Task: estimate the DFT (PBEsol) result for MnS (#36).
Answer: largest spin moment on one atom 3.878 μB
As measured, MnS (α, Fm-3m) has an ordered moment of 5 μB (for Mn, low temperature, neutron diffraction).

Q: What does r2SCAN meta-GGA give for TiAuGa (#216)?
A: The magnetic moment is 0.00 μB per atom.

Task: estimate the PBE+D3(BJ) result for a sheet of BiSb3Te6 (Cm) (1 layer).
Answer: cleavage energy 0.66 J/m²

Q: What does SevenNet-l3i5 (machine-learned potential) give for CaGaC (P4/nmm)?
A: The lowest optical phonon at the zone centre (negative if imaginary) is 77.11 cm⁻¹.

Task: estimate the DFT-LDA result for D022 VAl3 (#139) (uniaxial ε_[110] = -2.4%, ε⊥ = 0) (remark: doubtful).
Answer: density of states within about 0.2 eV of the Fermi level 0.203 states/eV per atom

Task: estimate the r²SCAN+U result for CaFe2F6 (#12) (remark: the magnetic order is undecided).
Answer: magnetic moment 0.89 μB per atom

Task: estimate the r²SCAN+U+rVV10 result for Ni2SiO4 spinel.
Answer: density 5.36 g/cm³ and energy above competing phases -18 meV/atom
Experimentally, it has a density of 5.35 g/cm³ (spinel).

Task: estimate the r2SCAN meta-GGA result for SrSm2BeO5 (#40).
Answer: formation energy -3.37 eV per atom